First-principles data

tetragonal AgBiCr4O14 in I4; r²SCAN; total spin moment per formula unit 0.00 μB